Simulation summary

Q: What does r²SCAN+rVV10 shifted to the HSE06 gap give for C₂H₂F₃NO (No. 19)?
A: The absorption threshold for vertical transitions at α = 1 μm⁻¹ is 7.05 eV, the calculated absorption onset relative to the band gap is 0.28 eV, the absorption threshold for vertical transitions at α = 10 μm⁻¹ is 7.37 eV, the optical absorption coefficient for vertical transitions at a wavelength of 589 nm is 0.00 per μm and the ideal solar cell efficiency for a 0.5 μm thick absorber with direct absorption only is 0.0 %.

Task: estimate the r²SCAN+U shifted to the HSE06 gap result for Cd2Mn(PO4)2 (P-1).
Answer: absorption threshold for vertical transitions at α = 1 μm⁻¹ 5.02 eV, calculated absorption onset relative to the band gap 1.68 eV, absorption threshold for vertical transitions at α = 10 μm⁻¹ 6.44 eV, optical absorption coefficient for vertical transitions at a wavelength of 589 nm 0.00 per μm and ideal solar cell efficiency for a 0.5 μm thick absorber with direct absorption only 0.1 %

Task: estimate the r²SCAN shifted to the HSE06 gap result for Na₂GeS₃ (No. 14).
Answer: absorption threshold for vertical transitions at α = 1 μm⁻¹ 3.71 eV, calculated absorption onset relative to the band gap 0.06 eV, absorption threshold for vertical transitions at α = 10 μm⁻¹ 4.13 eV, optical absorption coefficient for vertical transitions at a wavelength of 589 nm 0.00 per μm and ideal solar cell efficiency for a 0.5 μm thick absorber with direct absorption only 0.5 %

Task: estimate the r²SCAN+rVV10 shifted to the HSE06 gap result for CsTl₃Br₄ (No. 65).
Answer: absorption threshold for vertical transitions at α = 1 μm⁻¹ 3.38 eV, calculated absorption onset relative to the band gap 0.08 eV, absorption threshold for vertical transitions at α = 10 μm⁻¹ 4.10 eV, optical absorption coefficient for vertical transitions at a wavelength of 589 nm 0.00 per μm and ideal solar cell efficiency for a 0.5 μm thick absorber with direct absorption only 1.7 %